* B2 IrLu: B3LYP spin moment of Ir 0.20 μB